Calculated properties

With r²SCAN, we obtain for Ni5B2P in I4/mcm an interband ε2 (0.5 eV) of 48, an interband ε2 (0.75 eV) of 43, an interband ε2 (1 eV) of 34, an interband ε2 (1.25 eV) of 29, an interband ε2 (1.5 eV) of 25 and an interband ε2 (2 eV) of 15.